compound; method; remark; electron barrier from the lower sheet into the upper [eV]
SnSb2Te4 on PtTe2; r2SCAN+rVV10 with HSE06 band edges; -; -0.466
InSe/CdI₂ bilayer; r2SCAN+rVV10 with HSE06 band edges; -; -0.517
MoₓW₁₋ₓS₂ (x = 0.25)/PtS₂ bilayer; r2SCAN+rVV10 with HSE06 band edges; -; 0.356
PbI₂/GeH bilayer; r2SCAN+rVV10 with HSE06 band edges; -; -1.08
MoₓW₁₋ₓTe₂ (x = 0.75)/ZrSeS bilayer; r2SCAN+rVV10 with HSE06 band edges; unreliable, as it has next to no gap; 1.07
PtSe₂/MoSe₂ bilayer; r2SCAN+rVV10 with HSE06 band edges; -; -0.244